Calculated properties

| Formula | Space group | Method | Calculated Kohn–Sham gap of the NaCl-type polymorph relative to the original structure [eV] | ΔV/V for the transformation to the NaCl-type structure [%] |
|---|---|---|---|---|
| LiAt | F-43m, No. 216 | the relaxation of a second structure type (r2SCAN+rVV10) | -0.19 | -16.9 |